Crystal	Symmetry	Case	Theory	Result
pyrite-type RuS2	Pa-3	at 6 GPa	r2SCAN meta-GGA	bulk modulus B_0 212 GPa
Im-3m Na(110) on P63/mmc MnBi(10-10)	-	-	r2SCAN+rVV10	interface separation energy 1.13 J/m^2; shortest interatomic distance across the interface 3.13 angstrom; junction contact potential -1.52 eV
orthorhombic BaLa2Te4	Pnma, No. 62	-	r2SCAN+rVV10	energy separation between the two highest valence bands 0.02 eV
rocksalt CuBr	-	-	r2SCAN shifted to the HSE06 gap	direct optical absorption coefficient α at λ = 589 nm 0.00 per μm; ideal solar cell efficiency for a 0.5 μm thick absorber with direct absorption only 0.1 %
monoclinic ZnSc6Se3S2	C2/m, No. 12	-	HSE06 hybrid DFT	calculated bandgap energy 0.00 eV
monoclinic YSc4AlN6	P2/m, No. 10	-	mBJ	calculated bandgap energy 1.14 eV
orthorhombic LaIr5	Imma, No. 74	-	r2SCAN meta-GGA	calculated density 17.10 g/cm^3; energy relative to competing phases 0 meV per atom; cohesive energy 6.96 eV per atom; D(E_F) 0.85 per eV per atom
orthorhombic Cu3MnTe2S2	Cmm2, No. 35	-	r2SCAN meta-GGA	formation energy per atom -0.32 eV per atom